| Compound | Space group | Method | Remark | Total spin moment [μB per formula unit] |
|---|---|---|---|---|
| K3NaS2 | Ibam | HSEsol | - | 0.00 |
| LiMgIrH6 | F-43m | DFT (r2SCAN) | - | 0.00 |
| LiFeCl4 | Fdd2 | r2SCAN+U | - | 0.00 |
| GdTa3C4 | R-3m | DFT (r2SCAN) | - | 0.00 |
| calcium titanium silicate | C2/c | hybrid DFT (HSE06) | - | 0.00 |
| Fe2NiPdPt2 | P4mm | SCAN+rVV10 | another spin order may be lower | 8.24 |
| SrMnSi | P4/nmm | HISS | other calculations of this phase find no net moment | 3.86 |
| Fe2O6Sr | P-31m | DFT (r2SCAN) | other calculations of this phase find no net moment | 6.00 |
| LiAlH4 | Pnc2 | DFT (r2SCAN) | - | 0.00 |
| LaN6NbTa2 | P2_1/c | r2SCAN+rVV10 | - | 0.00 |
| Co3B7O13I | R3c | r2SCAN+U | - | 0.00 |
| CsKHfCl6 | F-43m | DFT (r2SCAN) | - | 0.00 |
| Y3HfN4 | C2/m | DFT (r2SCAN) | - | 0.00 |
| Ba2LaUO6 | Fm-3m | r2SCAN+U | - | 0.00 |
| KP2PtRb | Cmcm | r2SCAN+rVV10 | - | 0.00 |
| gamma-GeSe4Sr2 | - | DFT (r2SCAN) | - | 0.00 |
| CuGaTeS | Cc | HSEsol | - | 0.00 |
| Cs2FeBr4 | P-1 | r2SCAN+U+rVV10 | - | 0.00 |
| CrSe3V | R-3 | r2SCAN+rVV10 | - | 2.0 |
| AlB2Fe2 MAB phase | - | DFT (PBEsol) | - | 2.36 |
| CsUAuS3 | Cmcm | TM | - | 2.00 |
| AgPr2Si3 | P6/mmm | DFT (r2SCAN) | 4f moments left out | 0.00 |
| BaNi2Ge2 | I4/mmm | DFT (r2SCAN) | - | 0.00 |
| Br2Ge3I4 | P-3m1 | r2SCAN+rVV10 | - | 0.00 |
| LaO6SiTa | P312 | DFT (r2SCAN) | - | 0.00 |
| LuYCl6 | Fdd2 | DFT (r2SCAN) | - | 0.00 |
| Cr5Ir6Rh | Immm | DFT (r2SCAN) | - | 0.00 |
| O3PaTl | Pm-3m | r2SCAN+rVV10 | - | 0.00 |
| gadolinium pyrosilicate | P2_1/c | DFT (r2SCAN) | - | 0.00 |
| Cl6K2TlU | C2/m | r2SCAN+U | - | 3.0 |
| Co3Cr2Ni3 | Fmmm | DFT (PBEsol) | doubtful; another spin order may be lower | 1.25 |
| AsInTe3 | Cmc2_1 | rev-vdW-DF2 | - | 0.00 |